Simulation summary

Compound  Symmetry  System  Functional  Remark  Formation energy of a close antisite pair [eV]
LaRh2Si2  I4/mmm, tetragonal  Rh_Si–Si_Rh double antisite, charge: 0  r²SCAN  -  2.50
Y3Pd5  Cmcm, orthorhombic  Pd_Y–Y_Pd double antisite, charge: 0  r²SCAN  -  1.88
Co2Ge  Pnma  Co and Ge on each other's sites, charge: 0  r²SCAN  -  1.14
Sr2ZnO3  Pnma, orthorhombic  Sr_Zn–Zn_Sr double antisite, charge: 0  r²SCAN  ends as another defect, in which an exchanged atom lies far from the site that it was given  2.21
3R-MoSeS  R3m  S and Se on each other's sites, charge: 0  r2SCAN+rVV10  -  -0.05
NbFeSb half-Heusler  -  Nb_Sb–Sb_Nb double antisite, charge: 0  r²SCAN  -  3.67
MgCd3Se4  P-43m  Cd and Mg on each other's sites, charge: 0  r2SCAN+rVV10  -  -0.01
LaPd2In  P63/mmc  In and Pd on each other's sites, charge: 0  r²SCAN  -  1.25
V4As3  C2/m  As and V on each other's sites, charge: 0  r²SCAN  -  4.60
CH7CuN9  C2/c, monoclinic  C_N–N_C double antisite, charge: 0  r2SCAN+rVV10  -  0.12
Ca4BiO(PO4)3  P21/m  Bi and Ca on each other's sites, charge: 0  r²SCAN  -  0.00
Fe5Si2B  I4/mcm  B and Si on each other's sites, charge: 0  r²SCAN  -  0.61